Q: What does r2SCAN meta-GGA give for Ba4GaTaO8 (Cmmm, no. 65) (at 600 K)?
A: The 50% quantile of the κL-weighted phonon frequency distribution is 52 cm⁻¹ and the 90% quantile of the κL-weighted phonon frequency distribution is 280 cm⁻¹.

Q: What does r2SCAN meta-GGA give for Tb3Cu3Sb4 (I-43d, no. 220) (at 600 K)?
A: The 50% quantile of the κL-weighted phonon frequency distribution is 37 cm⁻¹ and the 90% quantile of the κL-weighted phonon frequency distribution is 111 cm⁻¹.

Q: What does r2SCAN meta-GGA give for Ba3Al4O9 (P-1) (at 300 K)?
A: The 50% quantile of the κL-weighted phonon frequency distribution is 40 cm⁻¹ and the 90% quantile of the κL-weighted phonon frequency distribution is 237 cm⁻¹.

Q: What does r2SCAN meta-GGA give for RbGeIO6 (P312) (at 600 K)?
A: The 50% quantile of the κL-weighted phonon frequency distribution is 91 cm⁻¹ and the 90% quantile of the κL-weighted phonon frequency distribution is 305 cm⁻¹.